DFT results

According to r2SCAN+rVV10, a film of I-42d CuBSe2(101) on Cm ScAl3N4(010) [wurtzite (11-20)] has a work of interfacial separation of 1.38 J/m^2, a minimum distance across the interface d_min of 1.91 Å and an interface dipole barrier of 1.20 eV.

According to r2SCAN+rVV10, a film of P6/mmm yttrium diboride (10-11) on Pmmn Ag3Sn(100) has a work of interfacial separation of 1.88 J/m^2, a minimum distance across the interface d_min of 2.34 Å and a contact potential difference Φ(film) − Φ(substrate) of -1.28 eV.

According to r2SCAN+rVV10, a film of C2/m tantalum ditelluride (20-1) on C2/c tantalum pentoxide (100) (remark: this method failed a lab check: work of separation) has a work of interfacial separation of 0.330 J/m^2.

According to r2SCAN+rVV10, a film of I4/mmm indium(110) on I4/mcm dicobalt boride (101), coincidence cell 2 has a work of interfacial separation of 2.51 J/m^2, a minimum distance across the interface d_min of 2.41 Å and a contact potential difference Φ(film) − Φ(substrate) of -0.535 eV.

At the r2SCAN+rVV10 level, a film of Fd-3m magnesium aluminate (111) on Pnnm ruthenium diantimonide (010) shows a work of interfacial separation of 1.39 J/m^2, a minimum distance across the interface d_min of 2.21 Å and an interface dipole barrier of -3.47 eV.

At the r2SCAN+rVV10 level, a film of I4/mmm indium(101) on R-3m Sb2Te2Se(0001) (remark: this method failed a lab check: work of separation) shows a work of interfacial separation of 0.42 J/m^2.

At the r2SCAN+rVV10 level, a film of P63/mmc Ti2AlC(0001) on P63mc gallium nitride (10-10) (remark: this method failed a lab check: work of separation) shows a work of interfacial separation of 4.02 J/m^2.

At the r2SCAN+rVV10 level, a film of P6/mmm tantalum diboride (10-11) on Pm-3m NdCd(110) shows a work of interfacial separation of 2.54 J/m^2, a minimum distance across the interface d_min of 2.48 Å and a contact potential difference Φ(film) − Φ(substrate) of 1.06 eV.